Calculated properties

Within r2SCAN+rVV10, Gd2CICl (space group P3m1) (remark: the magnetic order is undecided) is found to have a max. atomic moment of 6.97 μB, a saturation magnetisation μ_0M_s of 0.00 T and an energy change from FM to the most stable non-FM ordering of -0.6 meV per magnetic atom.
Within r²SCAN, Ti$_2$TaH$_2$ (space group I4/mmm) is found to have a mass density of 8.03 g/cm3, a formation energy with respect to competing phases of 77 meV per atom, an atomisation energy per atom of 4.66 eV/atom and a total density of states (TDOS) at E$_F$ of 0.65 per eV per atom.
Within GW (G₀W₀@r2SCAN), Na$_3$PO$_2$S$_2$ (space group Cm) (start: r²SCAN) is found to have a theoretical electronic band gap of 5.99 eV.
Cu2MnIn (space group Fm-3m) was studied in r²SCAN, where its mass density equals 8.39 g/cm3, its atomisation energy per atom equals 3.41 eV/atom and its total density of states (TDOS) at E$_F$ equals 0.34 per eV per atom. Measurements on it find a density of 8.24 g/cm³ (Heusler).